Computed values

- monoclinic InSe (C2/m): r2SCAN meta-GGA Fröhlich binding energy for holes 13 meV, electron Fröhlich polaron binding energy 12 meV
- trigonal MgCdSe2 (P3m1): r2SCAN meta-GGA Fröhlich binding energy for holes 43 meV, electron Fröhlich polaron binding energy 18 meV
- orthorhombic Mg2CdSeS2 (Cmc21): r2SCAN meta-GGA Fröhlich binding energy for holes 84 meV, electron Fröhlich polaron binding energy 32 meV
- Ga2TeS2 (I41md): r2SCAN meta-GGA Fröhlich binding energy for holes 50 meV, electron Fröhlich polaron binding energy 22 meV